Calculated properties

crystal	symmetry	theory	average Bader volume of Pr [Å3]	average Bader volume of As [Å3]	average Bader volume of O [Å3]	average Bader volume of Cl [Å3]
As₂ClO₁₀Pr₅	C2/m, No. 12	r2SCAN	17.8	15.0	14.7	29.5